Calculated properties

According to r2SCAN+U, monoclinic KNaNi2O4 in P2_1/c (remark: the magnetic order is undecided) has a maximum atomic magnetic moment μ_max of 1.03 μB, a μ_0M_s of 0.00 T and an energy advantage of parallel spin alignment over the best alternative arrangement of -1 meV per magnetic atom.

At the PBEsol+DMFT level, the (100) surface of FeCoPt in I4mm (5.3 Å film) shows a largest long-lived d-shell local moment in the paramagnetic state of 2.748 μB and a maximum instantaneous local moment of a d shell of 2.915 μB.

According to r2SCAN+rVV10, monoclinic C14H13ClHgN4O3 in Cc has a formation energy relative to the convex hull of 384 meV/atom, an E_coh of 4.74 eV atom⁻¹, a calculated density of 2.33 g/cm^3 and a SOC-corrected formation energy of -0.069 eV atom⁻¹.

At the r2SCAN meta-GGA level, orthorhombic ThRe4Si2 in Pnnm shows an elastic stiffness constant C44 of 149 GPa, an elastic stiffness constant C55 of 141 GPa and an elastic stiffness constant C66 of 149 GPa.

According to r2SCAN+rVV10, CsNa2PSe4 in I-42m has an E_f of -0.9 eV atom⁻¹.

According to r2SCAN meta-GGA, monoclinic BaCrSeO6 in C2 has a formation energy relative to the convex hull of 149 meV/atom, an E_coh of 4.62 eV atom⁻¹ and a calculated density of 4.89 g/cm^3.

In the lab, TbPO4 (I41/amd) shows a static permittivity of 8.5 (ceramic, microwave frequency). At the r2SCAN meta-GGA level, tetragonal TbPO4 in I4_1/amd shows a total (electronic + ionic) dielectric constant of 8.

At the r2SCAN meta-GGA level, recoil-free γ-ray resonance absorption by ruthenium-99 in tetragonal Zr2RuCu in P4/mmm shows a δ(Ru) relative to metallic Ru of 0.15 mm/s, a ruthenium nuclear quadrupole coupling e²Qq of -0.09 mm/s, a Vzz(Ru) of -1.16 ×10²¹ V/m² and a Ru quadrupolar asymmetry parameter ηQ of 0.00.

At the r2SCAN+rVV10 level, Rb3K2AuBi2 in R-3m shows a theoretical minimum direct band gap of 1.06 eV and a theoretical E_gap with SO coupling of 0.36 eV.

At the r2SCAN meta-GGA level, SnP2O7 in P-1 shows an elastic stiffness constant C45 of 6.2 GPa, an elastic stiffness constant C46 of 7.2 GPa and an elastic stiffness constant C56 of -13.8 GPa.

According to r2SCAN+rVV10, ScPaI6 in C2/m has an unsigned on-site spin magnetic moment (Sc, w/ SOC) of 0.40 μB and an unsigned on-site spin magnetic moment (Pa, w/ SOC) of 1.25 μB.

At the r2SCAN+rVV10 level, monoclinic ZnAuGaS3 in Cm shows a theoretical energy gap of 0.7 eV.

At the r2SCAN meta-GGA level, InGa3O6 in P-1 (remark: without LO-TO splitting) shows a highest optical phonon frequency at Γ of 740 1/cm.

According to HSE06 hybrid DFT, Cu3CdTi4O12 in Im-3 has a theoretical minimum direct band gap of 3.35 eV.

At the r2SCAN+rVV10 level, orthorhombic BiSb2Se4 in Cmcm shows an interband part of Im ε(ω) at a photon energy of 0.5 eV of 58, an interband part of Im ε(ω) at a photon energy of 0.75 eV of 31, an interband part of Im ε(ω) at a photon energy of 1 eV of 20, an interband part of Im ε(ω) at a photon energy of 1.25 eV of 24, an interband part of Im ε(ω) at a photon energy of 1.5 eV of 26 and an interband part of Im ε(ω) at a photon energy of 2 eV of 28.

According to r2SCAN+rVV10, the (110) facet of cubic MgZr3N in Pm-3m has an electron work function of 3.5 eV.

According to r2SCAN with HSE06 band edges, Zr on Bi's site in AgBi4F13 in I-4 has an emission bandwidth at 300 K for hole capture by a center of charge 0 of 0.81 eV.

According to HSE06 hybrid DFT, trigonal SrIr2O6 in P-31m (applied [11-20]–[1-100] shear of +5.4%) has a net spin moment of 0.0 μ_B/atom.

According to r2SCAN meta-GGA, a dilute B solute on Ge's site in epsilon1-Cu3Ge in Pmmn has a solution enthalpy at the solid solubility limit of 1.75 eV and a change in volume on solute incorporation of -6.7 Å³ per solute atom.

At the DFT (PBEsol) level, tetragonal ScNi2Al in P4/mmm shows a density of states within about 0.2 eV of the Fermi energy of 0.628 states/eV per atom, a mean carrier speed at the Fermi energy of 4.519 10⁵ m/s, a Voigt–Reuss–Hill shear modulus of 46.62 GPa, an E_VRH of 125.8 GPa, a C11 of 161.4 GPa and a C12 of 119.6 GPa.

At the r2SCAN shifted to the HSE06 gap level, monoclinic LiPbSbS3 in P2_1/m shows a long-wavelength refractive index of 3.27, a high-frequency dielectric constant of 10.7, a n(589 nm) of 4.07, a birefringence in the long-wavelength limit of 0.546, a birefringence at 589 nm of 1.223 and a direct absorption onset at α = 1 μm⁻¹ of 1.45 eV.

According to DFT (PBEsol), FeGe2 in I4/mcm (+3% uniaxial strain along [100], other dimensions held) (remark: doubtful: the average over energy may be far from the value at the Fermi level itself, and can even change the other way) has a density of states within about 0.2 eV of the Fermi energy of 0.487 states/eV per atom.

At the r2SCAN meta-GGA level, orthorhombic Zn3GaN3 in Pnma shows an average volume per atom of 12 A^3/atom.

At the r2SCAN meta-GGA level, tetragonal Co2NiAl in P4/mmm shows a theoretical energy gap of 0.0 eV.